Simulation summary

Within r2SCAN, BaSc5Ru4 in P4/nmm is found to have a net moment per formula unit of 0.00 μB.
Within r²SCAN+rVV10, NaTl4Te2I in I4/mcm is found to have a net moment per formula unit of 0.00 μB.